Q: What does r2SCAN meta-GGA give for Mg3Ag4Ga (#71)?
A: The width of hyperbolic range is 0.00 eV and the mean interband ε2 from 800 to 2500 nm is 36.

Q: What does r2SCAN meta-GGA give for Y2CuGa5 (#107)?
A: The width of hyperbolic range is 0.00 eV and the mean interband ε2 from 800 to 2500 nm is 43.

Q: What does r2SCAN meta-GGA give for Pd6BiTe (#123)?
A: The width of hyperbolic range is 0.00 eV and the mean interband ε2 from 800 to 2500 nm is 35.

Task: estimate the r2SCAN+rVV10 result for Ca4Pt3Bi8 (#115).
Answer: width of hyperbolic range 0.00 eV and mean interband ε2 from 800 to 2500 nm 47

Q: What does r2SCAN+rVV10 give for Ag2Te3 (#71)?
A: The width of hyperbolic range is 2.67 eV and the mean interband ε2 from 800 to 2500 nm is 18.

Task: estimate the r2SCAN meta-GGA result for Y2CuAl2 (#12).
Answer: width of hyperbolic range 0.00 eV and mean interband ε2 from 800 to 2500 nm 38

Q: What does r2SCAN meta-GGA give for LaMgAg2Al (#119)?
A: The width of hyperbolic range is 0.00 eV and the mean interband ε2 from 800 to 2500 nm is 34.

Task: estimate the r2SCAN meta-GGA result for CaYCu4 (Immm).
Answer: width of hyperbolic range 0.00 eV and mean interband ε2 from 800 to 2500 nm 34

Task: estimate the r2SCAN meta-GGA result for YNi3Cu2 (#191).
Answer: width of hyperbolic range 0.00 eV and mean interband ε2 from 800 to 2500 nm 51

Task: estimate the r2SCAN meta-GGA result for Ni6Sb (#166).
Answer: width of hyperbolic range 0.00 eV and mean interband ε2 from 800 to 2500 nm 42

Q: What does r2SCAN meta-GGA give for MgCuZn4 (#51)?
A: The width of hyperbolic range is 0.00 eV and the mean interband ε2 from 800 to 2500 nm is 46.

Q: What does r2SCAN meta-GGA give for Ca2MgIr2In3 (#8)?
A: The width of hyperbolic range is 0.00 eV and the mean interband ε2 from 800 to 2500 nm is 34.

Q: What does r2SCAN meta-GGA give for Y6Au5Zn (Cmmm)?
A: The width of hyperbolic range is 0.00 eV and the mean interband ε2 from 800 to 2500 nm is 33.

Q: What does r2SCAN meta-GGA give for InZrS2 (#164)?
A: The width of hyperbolic range is 0.00 eV and the mean interband ε2 from 800 to 2500 nm is 12.